First-principles data

compound; space group; functional; calculated least direct gap [eV]; calculated band gap with spin-orbit coupling [eV]; calculated least direct gap with spin-orbit coupling [eV]
ZrSnO₄; No. 119; DFT-HSE06; 5.28; 4.95; 5.28